Calculations on Zr<sub>4</sub>Y<sub>3</sub> (P6<sub>3</sub>/m) with DFT-r2SCAN yield a plasma energy of 2.01 eV, an rms Fermi velocity ⟨v_F²⟩^(1/2) of 1.65 ×10⁵ m/s, a product of electrical resistivity ρ and carrier mean free path λ of 22.5 ×10⁻¹⁶ Ω m², a ħω_p,min of 1.95 eV, a highest plasma frequency ω<sub>p</sub> in any direction of 2.04 eV and a ρλ along the most favorable axis of 22.1 ×10⁻¹⁶ Ω m².
Calculations on Ga<sub>2</sub>Ni<sub>2</sub>ScY (P-3m1) with DFT-r2SCAN yield a plasma energy of 4.35 eV, an rms Fermi velocity ⟨v_F²⟩^(1/2) of 4.42 ×10⁵ m/s, a product of electrical resistivity ρ and carrier mean free path λ of 12.1 ×10⁻¹⁶ Ω m², a ħω_p,min of 4.30 eV, a highest plasma frequency ω<sub>p</sub> in any direction of 4.43 eV and a ρλ along the most favorable axis of 10.2 ×10⁻¹⁶ Ω m².
With DFT-r2SCAN, we obtain for IrNdGe<sub>2</sub> (Immm) a plasma energy of 3.07 eV, an rms Fermi velocity ⟨v_F²⟩^(1/2) of 4.53 ×10⁵ m/s, a product of electrical resistivity ρ and carrier mean free path λ of 25.8 ×10⁻¹⁶ Ω m², a ħω_p,min of 2.14 eV, a highest plasma frequency ω<sub>p</sub> in any direction of 4.34 eV and a ρλ along the most favorable axis of 13.5 ×10⁻¹⁶ Ω m².
With DFT-r2SCAN, we obtain for Ni<sub>4</sub>Ti<sub>2</sub>HfAs<sub>4</sub> (Pm) a plasma energy of 1.00 eV, an rms Fermi velocity ⟨v_F²⟩^(1/2) of 1.86 ×10⁵ m/s, a product of electrical resistivity ρ and carrier mean free path λ of 96.6 ×10⁻¹⁶ Ω m², a ħω_p,min of 0.76 eV, a highest plasma frequency ω<sub>p</sub> in any direction of 1.19 eV and a ρλ along the most favorable axis of 64.9 ×10⁻¹⁶ Ω m².
With DFT-r2SCAN, we obtain for CuPdMg<sub>4</sub>La<sub>2</sub> (Amm2) a plasma energy of 3.04 eV, an rms Fermi velocity ⟨v_F²⟩^(1/2) of 4.21 ×10⁵ m/s, a product of electrical resistivity ρ and carrier mean free path λ of 23.9 ×10⁻¹⁶ Ω m², a ħω_p,min of 2.45 eV, a highest plasma frequency ω<sub>p</sub> in any direction of 3.90 eV and a ρλ along the most favorable axis of 15.2 ×10⁻¹⁶ Ω m².
With DFT-r2SCAN, we obtain for PdIr<sub>3</sub>Zr<sub>4</sub> (Pm) a plasma energy of 3.17 eV, an rms Fermi velocity ⟨v_F²⟩^(1/2) of 3.07 ×10⁵ m/s, a product of electrical resistivity ρ and carrier mean free path λ of 16.5 ×10⁻¹⁶ Ω m², a ħω_p,min of 2.75 eV, a highest plasma frequency ω<sub>p</sub> in any direction of 3.54 eV and a ρλ along the most favorable axis of 13.4 ×10⁻¹⁶ Ω m².
Calculations on Ba<sub>5</sub>Si<sub>3</sub>F (I4/mcm) with DFT-r2SCAN yield a plasma energy of 1.68 eV, an rms Fermi velocity ⟨v_F²⟩^(1/2) of 2.30 ×10⁵ m/s, a product of electrical resistivity ρ and carrier mean free path λ of 47.4 ×10⁻¹⁶ Ω m², a ħω_p,min of 0.71 eV, a highest plasma frequency ω<sub>p</sub> in any direction of 2.00 eV and a ρλ along the most favorable axis of 36.3 ×10⁻¹⁶ Ω m².
With DFT-r2SCAN, we obtain for Ni<sub>7</sub>Sc<sub>4</sub>Ge<sub>6</sub> (Im-3m) a plasma energy of 2.25 eV, an rms Fermi velocity ⟨v_F²⟩^(1/2) of 2.02 ×10⁵ m/s and a product of electrical resistivity ρ and carrier mean free path λ of 21.6 ×10⁻¹⁶ Ω m².
With r2SCAN+rVV10, we obtain for FeTaNb2Se10 (Pm) a plasma energy of 1.54 eV, an rms Fermi velocity ⟨v_F²⟩^(1/2) of 2.62 ×10⁵ m/s, a product of electrical resistivity ρ and carrier mean free path λ of 59.3 ×10⁻¹⁶ Ω m², a ħω_p,min of 0.40 eV, a highest plasma frequency ω<sub>p</sub> in any direction of 2.53 eV and a ρλ along the most favorable axis of 22.4 ×10⁻¹⁶ Ω m².
Calculations on NiCaO<sub>3</sub> (R-3c) with r2SCAN+U yield a plasma energy of 1.09 eV, an rms Fermi velocity ⟨v_F²⟩^(1/2) of 1.31 ×10⁵ m/s, a product of electrical resistivity ρ and carrier mean free path λ of 61.3 ×10⁻¹⁶ Ω m², a ħω_p,min of 1.01 eV, a highest plasma frequency ω<sub>p</sub> in any direction of 1.23 eV and a ρλ along the most favorable axis of 51.7 ×10⁻¹⁶ Ω m².
With DFT-r2SCAN, we obtain for Au<sub>2</sub>AgPd<sub>4</sub> (P1) a plasma energy of 3.68 eV, an rms Fermi velocity ⟨v_F²⟩^(1/2) of 3.24 ×10⁵ m/s, a product of electrical resistivity ρ and carrier mean free path λ of 14.7 ×10⁻¹⁶ Ω m², a ħω_p,min of 3.20 eV, a highest plasma frequency ω<sub>p</sub> in any direction of 4.14 eV and a ρλ along the most favorable axis of 12.1 ×10⁻¹⁶ Ω m².
With DFT-r2SCAN, we obtain for Os<sub>2</sub>Eu<sub>3</sub>O<sub>10</sub> (C2/m) a plasma energy of 0.65 eV, an rms Fermi velocity ⟨v_F²⟩^(1/2) of 0.48 ×10⁵ m/s, a product of electrical resistivity ρ and carrier mean free path λ of 63.8 ×10⁻¹⁶ Ω m², a ħω_p,min of 0.57 eV, a highest plasma frequency ω<sub>p</sub> in any direction of 0.69 eV and a ρλ along the most favorable axis of 57.1 ×10⁻¹⁶ Ω m².
Calculations on Sc<sub>5</sub>Te (Cm) with DFT-r2SCAN yield a plasma energy of 1.36 eV, an rms Fermi velocity ⟨v_F²⟩^(1/2) of 1.70 ×10⁵ m/s, a product of electrical resistivity ρ and carrier mean free path λ of 48.6 ×10⁻¹⁶ Ω m², a ħω_p,min of 0.87 eV, a highest plasma frequency ω<sub>p</sub> in any direction of 1.88 eV and a ρλ along the most favorable axis of 26.9 ×10⁻¹⁶ Ω m².
Calculations on RuMn<sub>3</sub> (Cmcm) with DFT-r2SCAN yield a plasma energy of 3.55 eV, an rms Fermi velocity ⟨v_F²⟩^(1/2) of 3.33 ×10⁵ m/s, a product of electrical resistivity ρ and carrier mean free path λ of 14.0 ×10⁻¹⁶ Ω m², a ħω_p,min of 3.34 eV, a highest plasma frequency ω<sub>p</sub> in any direction of 3.88 eV and a ρλ along the most favorable axis of 11.7 ×10⁻¹⁶ Ω m².
Calculations on Co<sub>5</sub>Sc<sub>2</sub>GeB<sub>2</sub> (P4/mbm) with DFT-r2SCAN yield a plasma energy of 2.57 eV, an rms Fermi velocity ⟨v_F²⟩^(1/2) of 3.20 ×10⁵ m/s, a product of electrical resistivity ρ and carrier mean free path λ of 28.4 ×10⁻¹⁶ Ω m², a ħω_p,min of 1.86 eV, a highest plasma frequency ω<sub>p</sub> in any direction of 3.58 eV and a ρλ along the most favorable axis of 17.0 ×10⁻¹⁶ Ω m².
With DFT-r2SCAN, we obtain for SnSc<sub>6</sub>As<sub>3</sub>P<sub>2</sub> (C2/m) a plasma energy of 2.87 eV, an rms Fermi velocity ⟨v_F²⟩^(1/2) of 5.35 ×10⁵ m/s, a product of electrical resistivity ρ and carrier mean free path λ of 33.3 ×10⁻¹⁶ Ω m², a ħω_p,min of 2.22 eV, a highest plasma frequency ω<sub>p</sub> in any direction of 3.39 eV and a ρλ along the most favorable axis of 23.4 ×10⁻¹⁶ Ω m².
With DFT-r2SCAN, we obtain for Zn<sub>2</sub>Au<sub>8</sub>Cu<sub>3</sub> (Cmmm) a plasma energy of 6.42 eV, an rms Fermi velocity ⟨v_F²⟩^(1/2) of 10.7 ×10⁵ m/s, a product of electrical resistivity ρ and carrier mean free path λ of 13.6 ×10⁻¹⁶ Ω m², a ħω_p,min of 6.25 eV, a highest plasma frequency ω<sub>p</sub> in any direction of 6.65 eV and a ρλ along the most favorable axis of 13.0 ×10⁻¹⁶ Ω m².
Calculations on Ga<sub>2</sub>InBa<sub>5</sub> (I4/mcm) with DFT-r2SCAN yield a plasma energy of 1.40 eV, an rms Fermi velocity ⟨v_F²⟩^(1/2) of 1.73 ×10⁵ m/s, a product of electrical resistivity ρ and carrier mean free path λ of 51.9 ×10⁻¹⁶ Ω m², a ħω_p,min of 1.04 eV, a highest plasma frequency ω<sub>p</sub> in any direction of 1.55 eV and a ρλ along the most favorable axis of 45.9 ×10⁻¹⁶ Ω m².
With DFT-r2SCAN, we obtain for AuRh<sub>5</sub>La<sub>8</sub> (I-4) a plasma energy of 1.43 eV, an rms Fermi velocity ⟨v_F²⟩^(1/2) of 3.26 ×10⁵ m/s, a product of electrical resistivity ρ and carrier mean free path λ of 88.1 ×10⁻¹⁶ Ω m², a ħω_p,min of 1.31 eV, a highest plasma frequency ω<sub>p</sub> in any direction of 1.48 eV and a ρλ along the most favorable axis of 84.9 ×10⁻¹⁶ Ω m².
With DFT-r2SCAN, we obtain for NiZrSc (Pnma) a plasma energy of 2.54 eV, an rms Fermi velocity ⟨v_F²⟩^(1/2) of 2.55 ×10⁵ m/s, a product of electrical resistivity ρ and carrier mean free path λ of 22.5 ×10⁻¹⁶ Ω m², a ħω_p,min of 2.24 eV, a highest plasma frequency ω<sub>p</sub> in any direction of 2.93 eV and a ρλ along the most favorable axis of 16.3 ×10⁻¹⁶ Ω m².
Calculations on UPbS<sub>3</sub> (Pnma) with r2SCAN+rVV10 yield a plasma energy of 0.98 eV, an rms Fermi velocity ⟨v_F²⟩^(1/2) of 1.70 ×10⁵ m/s, a product of electrical resistivity ρ and carrier mean free path λ of 121 ×10⁻¹⁶ Ω m², a ħω_p,min of 0.07 eV, a highest plasma frequency ω<sub>p</sub> in any direction of 1.66 eV and a ρλ along the most favorable axis of 42.6 ×10⁻¹⁶ Ω m².
With DFT-r2SCAN, we obtain for Zr<sub>2</sub>HfSc<sub>5</sub> (Pbam) a plasma energy of 2.08 eV, an rms Fermi velocity ⟨v_F²⟩^(1/2) of 1.71 ×10⁵ m/s, a product of electrical resistivity ρ and carrier mean free path λ of 21.4 ×10⁻¹⁶ Ω m², a ħω_p,min of 1.87 eV, a highest plasma frequency ω<sub>p</sub> in any direction of 2.23 eV and a ρλ along the most favorable axis of 19.0 ×10⁻¹⁶ Ω m².
Calculations on La<sub>2</sub>TeI<sub>2</sub> (R-3m) with r2SCAN+rVV10 yield a plasma energy of 2.68 eV, an rms Fermi velocity ⟨v_F²⟩^(1/2) of 4.55 ×10⁵ m/s, a product of electrical resistivity ρ and carrier mean free path λ of 33.5 ×10⁻¹⁶ Ω m², a ħω_p,min of 0.22 eV, a highest plasma frequency ω<sub>p</sub> in any direction of 3.28 eV and a ρλ along the most favorable axis of 22.4 ×10⁻¹⁶ Ω m².
Calculations on Sn<sub>3</sub>Ba<sub>5</sub> (I4/mcm) with DFT-r2SCAN yield a plasma energy of 0.80 eV, an rms Fermi velocity ⟨v_F²⟩^(1/2) of 2.33 ×10⁵ m/s, a product of electrical resistivity ρ and carrier mean free path λ of 192 ×10⁻¹⁶ Ω m², a ħω_p,min of 0.53 eV, a highest plasma frequency ω<sub>p</sub> in any direction of 0.91 eV and a ρλ along the most favorable axis of 153 ×10⁻¹⁶ Ω m².